First-principles data

Zn2Mg6Ba (P4/mmm) was studied in r2SCAN, where its hyperbolic spectral bandwidth Δ(ħω) equals 0.00 eV and its average interband ε₂ between 800 and 2500 nm equals 45. NbTa2 (I4/mmm) was studied in r2SCAN, where its hyperbolic spectral bandwidth Δ(ħω) equals 0.00 eV and its average interband ε₂ between 800 and 2500 nm equals 10. Au2Sc7Te2 (Imm2) was studied in r2SCAN, where its hyperbolic spectral bandwidth Δ(ħω) equals 0.00 eV and its average interband ε₂ between 800 and 2500 nm equals 25. Within r2SCAN, Ca2PtCu3Ga4 (P-4m2) is found to have a hyperbolic spectral bandwidth Δ(ħω) of 0.00 eV and an average interband ε₂ between 800 and 2500 nm of 46. TaNb4Mo5 (P4/mmm) was studied in r2SCAN, where its hyperbolic spectral bandwidth Δ(ħω) equals 0.00 eV and its average interband ε₂ between 800 and 2500 nm equals 31. Within r2SCAN, MoHf2B2 (Immm) is found to have a hyperbolic spectral bandwidth Δ(ħω) of 0.00 eV and an average interband ε₂ between 800 and 2500 nm of 39. Sn2In4Ba (Cmmm) was studied in r2SCAN, where its hyperbolic spectral bandwidth Δ(ħω) equals 0.00 eV and its average interband ε₂ between 800 and 2500 nm equals 54. Within r2SCAN, Zn5PtZr (P4/mmm) is found to have a hyperbolic spectral bandwidth Δ(ħω) of 0.00 eV and an average interband ε₂ between 800 and 2500 nm of 25. SrMg2Cd4 (I4/mmm) was studied in r2SCAN, where its hyperbolic spectral bandwidth Δ(ħω) equals 0.00 eV and its average interband ε₂ between 800 and 2500 nm equals 53. Within r2SCAN, Zn7Mg2La3 (R-3m) is found to have a hyperbolic spectral bandwidth Δ(ħω) of 0.00 eV and an average interband ε₂ between 800 and 2500 nm of 49. YSc4Al5 (P4/mmm) was studied in r2SCAN, where its hyperbolic spectral bandwidth Δ(ħω) equals 0.00 eV and its average interband ε₂ between 800 and 2500 nm equals 22. Within r2SCAN, Ir5TaTi6 (Immm) is found to have a hyperbolic spectral bandwidth Δ(ħω) of 0.00 eV and an average interband ε₂ between 800 and 2500 nm of 46. Ca2Au4GaAl3 (P-4m2) was studied in r2SCAN, where its hyperbolic spectral bandwidth Δ(ħω) equals 0.00 eV and its average interband ε₂ between 800 and 2500 nm equals 48. Ni3B (trinickel boride) (P21/m) was studied in r2SCAN, where its hyperbolic spectral bandwidth Δ(ħω) equals 0.00 eV and its average interband ε₂ between 800 and 2500 nm equals 44. Within r2SCAN, AgGa6Al5 (C2/m) is found to have a hyperbolic spectral bandwidth Δ(ħω) of 0.00 eV and an average interband ε₂ between 800 and 2500 nm of 77. Zr2Si (dizirconium silicide) (P-62m) was studied in r2SCAN, where its hyperbolic spectral bandwidth Δ(ħω) equals 0.00 eV and its average interband ε₂ between 800 and 2500 nm equals 30. Within r2SCAN, Ga6Rh5 (Immm) is found to have a hyperbolic spectral bandwidth Δ(ħω) of 0.00 eV and an average interband ε₂ between 800 and 2500 nm of 26. Within r2SCAN, Sr2Ag3In4Ge (P-4m2) is found to have a hyperbolic spectral bandwidth Δ(ħω) of 0.00 eV and an average interband ε₂ between 800 and 2500 nm of 38. MoRu (C2/m) was studied in r2SCAN, where its hyperbolic spectral bandwidth Δ(ħω) equals 0.00 eV and its average interband ε₂ between 800 and 2500 nm equals 79. Within r2SCAN, Zn3Au2La3 (Cmcm) is found to have a hyperbolic spectral bandwidth Δ(ħω) of 0.00 eV and an average interband ε₂ between 800 and 2500 nm of 51. Within r2SCAN, Zn2Au3Ba2 (Cmcm) is found to have a hyperbolic spectral bandwidth Δ(ħω) of 0.00 eV and an average interband ε₂ between 800 and 2500 nm of 38. LaHfPd2 (P4/mmm) was studied in r2SCAN, where its hyperbolic spectral bandwidth Δ(ħω) equals 0.00 eV and its average interband ε₂ between 800 and 2500 nm equals 28. Within r2SCAN, ZnPdBa (P-6m2) is found to have a hyperbolic spectral bandwidth Δ(ħω) of 0.04 eV and an average interband ε₂ between 800 and 2500 nm of 25. Within r2SCAN, SnZn4Au2 (P42/mnm) is found to have a hyperbolic spectral bandwidth Δ(ħω) of 0.00 eV and an average interband ε₂ between 800 and 2500 nm of 83.